{"formula": "non-crystalline As8Sb18Te47Se27 (at.%)", "xc": "r2SCAN+rVV10", "remark": "a learned potential made the glass", "S_vib at T = 300 K [k_B per atom]": 5.80, "E_ZPE [meV per atom]": 19.3}
{"formula": "orthorhombic HfSn3O8 (hafnium tin oxide)", "sg": "Pmmm, #47", "xc": "DFT (PBEsol)", "softest optical mode frequency at q = 0 (negative if unstable) [cm-1]": 67.43, "linear CTE α_avg (300 K) [×10⁻⁶ K⁻¹]": 2.878, "Grüneisen parameter at 300 K": 0.661, "isobaric heat capacity at 300 K [J/(mol K)]": 227.5, "298.15 K entropy [J/(mol K)]": 229.1}
{"formula": "NiGa", "xc": "r2SCAN meta-GGA", "ΔV/V on formation from the elements [%]": -19.8, "Δ_fH [kJ/mol]": -69.6, "energy relative to competing phases [kJ/mol]": 7.6, "Young's modulus [GPa]": 140, "inverse volume compressibility [GPa]": 176, "modulus of rigidity (G) [GPa]": 51}
{"formula": "triclinic MgAl2VO6 (magnesium aluminum vanadium oxide)", "sg": "P1, #1", "xc": "r2SCAN+U", "50 K vibrational entropy [J/(mol K)]": 2, "100 K vibrational entropy [J/(mol K)]": 15, "200 K vibrational entropy [J/(mol K)]": 68, "298 K vibrational entropy [J/(mol K)]": 126, "600 K vibrational entropy [J/(mol K)]": 266, "1000 K vibrational entropy [J/(mol K)]": 386}
{"formula": "tetragonal Mn-Fe-Co-Be compound MnFe2CoBe8", "sg": "P-4m2, #115", "case": "double counting: fixed, bands: r2scan, kelvin: 600", "xc": "r2SCAN+DMFT at 600 K with a fixed double counting", "magnetic-ion share of the DMFT DOS at the gap edge where that share is smaller (0 if gapless or if a wide band sets the gap) [%]": 0.00, "electronic heat capacity coefficient by DMFT [mJ/(mol K²)]": 58}
{"formula": "Pr3Si6N11", "sg": "P4bm", "xc": "r2SCAN meta-GGA", "constant-volume heat capacity at 50 K [J/(mol K)]": 36, "constant-volume heat capacity at 100 K [J/(mol K)]": 104, "constant-volume heat capacity at 200 K [J/(mol K)]": 224, "constant-volume heat capacity at 298 K [J/(mol K)]": 310, "constant-volume heat capacity at 600 K [J/(mol K)]": 428, "constant-volume heat capacity at 1000 K [J/(mol K)]": 470}
{"formula": "monoclinic CaLa2TiO6 (calcium lanthanum titanium oxide)", "sg": "P21/c, #14", "xc": "r2SCAN meta-GGA", "constant-volume heat capacity at 50 K [J/(mol K)]": 36, "constant-volume heat capacity at 100 K [J/(mol K)]": 90, "constant-volume heat capacity at 200 K [J/(mol K)]": 167, "constant-volume heat capacity at 298 K [J/(mol K)]": 203, "constant-volume heat capacity at 600 K [J/(mol K)]": 236, "constant-volume heat capacity at 1000 K [J/(mol K)]": 244}
{"formula": "Ti3GaC4", "sg": "Pm-3m", "xc": "r2SCAN, harmonic", "r2SCAN first phonon gap ω_top/ω_bottom (no gap = 1)": 1, "DFT-r2SCAN zero point energy [meV per atom]": 72.6, "vib. entropy (298 K, r2SCAN) [J/(mol K)]": 128.8}